Simulation summary

crystal & space group & theory & remark & r2SCAN Boltzmann-transport lattice thermal conductivity anisotropy (highest/lowest direction) at 300 K & lattice thermal conductivity along the least conductive direction at 300 K (r2SCAN) [W/(m·K)] & average κ$_{L}$ at 300 K (BTE, r2SCAN) [W/(m·K)] \\
\hline
Gd4AsSe3 & I4/mmm & Boltzmann equation in r²SCAN & without scattering by electrons or spins; metallic, and in good metals electrons carry most of the heat; the lattice part leaves out scattering by electrons, so may be too high & 1.25 & 25.21 & 29.37 \\